Simulation summary

[r2SCAN] Mn3FeAl4 (P4/mmm, no. 123): net magnetization = 0.07 Bohr magnetons per atom
[r2SCAN+rVV10] CsKNaSb (P-3m1, no. 164): cesium phonon band centre = 55 1/cm, potassium phonon band centre = 99 1/cm, sodium phonon band centre = 129 1/cm, antimony phonon band centre = 74 1/cm
[r2SCAN+rVV10] CaSn2Te3 (P-3m1, no. 164): mh (∥ ab) = 0.11 m₀, c-axis hole mass mh,c = 0.39 m₀
[r2SCAN+U+rVV10] hohmannite (Fe2O(SO4)2·8H2O) (P-1): net magnetization = 0.00 Bohr magnetons per atom